1. LiP7 (space group I41/acd): DFT-HSE06 theoretical Eg^dir 2.42 eV, bandgap calculated with spin–orbit coupling (SOC) 2.39 eV